{"formula": "Sc2Zn", "sg": "I4/mmm", "xc": "r2SCAN with the coupling to phonons", "Sommerfeld coefficient γ (r2SCAN, SOC-corrected where applicable) [mJ/(mol K²)]": 10.02}
{"formula": "rhodium monoarsenide", "sg": "Pnma", "xc": "r2SCAN with the coupling to phonons", "Sommerfeld coefficient γ (r2SCAN, SOC-corrected where applicable) [mJ/(mol K²)]": 2.86}